Simulation summary

CaHfNi$_{2}$ (No. 123) by r2SCAN -> energy above the ground-state hull 114 meV/atom, cohesive energy 4.70 eV per atom, D(E$_{F}$) 0.59 per eV per atom, Sommerfeld constant without mass enhancement 5.60 mJ/(mol K²), ρ$_{calc}$ 7.79 g/cm3, formation energy per atom including spin-orbit coupling -0.267 eV per atom
Ag8Sn3 (C2/m) by r2SCAN -> energy above the ground-state hull 54 meV/atom, cohesive energy 2.92 eV per atom, D(E$_{F}$) 0.32 per eV per atom, Sommerfeld constant without mass enhancement 8.1 mJ/(mol K²), ρ$_{calc}$ 9.62 g/cm3, formation energy per atom including spin-orbit coupling 0.056 eV per atom
Hf$_{4}$FeZn$_{3}$ (No. 123) by r2SCAN -> energy above the ground-state hull 17 meV/atom, cohesive energy 4.54 eV per atom, D(E$_{F}$) 0.45 per eV per atom, Sommerfeld constant without mass enhancement 8.40 mJ/(mol K²), ρ$_{calc}$ 11.63 g/cm3, formation energy per atom including spin-orbit coupling -0.226 eV per atom
Hf$_{9}$Ni$_{11}$ (No. 87) by r2SCAN -> energy above the ground-state hull 76 meV/atom, cohesive energy 5.85 eV per atom, D(E$_{F}$) 0.50 per eV per atom, Sommerfeld constant without mass enhancement 23.4 mJ/(mol K²), ρ$_{calc}$ 12.17 g/cm3, formation energy per atom including spin-orbit coupling -0.434 eV per atom
W$_{2}$RhPt$_{5}$ (No. 38) by r2SCAN -> energy above the ground-state hull 65 meV/atom, cohesive energy 6.46 eV per atom, D(E$_{F}$) 0.34 per eV per atom, Sommerfeld constant without mass enhancement 6.48 mJ/(mol K²), ρ$_{calc}$ 19.91 g/cm3, formation energy per atom including spin-orbit coupling -0.223 eV per atom
Ag4Ga5Al (P2/m) by r2SCAN -> energy above the ground-state hull 99 meV/atom, cohesive energy 2.86 eV per atom, D(E$_{F}$) 0.29 per eV per atom, Sommerfeld constant without mass enhancement 6.7 mJ/(mol K²), ρ$_{calc}$ 7.80 g/cm3
ZrTi$_{2}$Co$_{9}$ (No. 166) by r2SCAN -> energy above the ground-state hull 50 meV/atom, cohesive energy 4.96 eV per atom, D(E$_{F}$) 1.04 per eV per atom, Sommerfeld constant without mass enhancement 29.3 mJ/(mol K²), ρ$_{calc}$ 7.89 g/cm3
SrAu$_{9}$Sn$_{2}$ (No. 166) by r2SCAN -> energy above the ground-state hull 74 meV/atom, cohesive energy 3.47 eV per atom, D(E$_{F}$) 0.32 per eV per atom, Sommerfeld constant without mass enhancement 9.0 mJ/(mol K²), ρ$_{calc}$ 13.62 g/cm3, formation energy per atom including spin-orbit coupling -0.211 eV per atom